evGW0 from r²SCAN gives Ga6Ge2SiS3 (space group I-42d, no. 122) a smallest direct gap from eigenvalue self-consistent GW0 of 1.94 eV.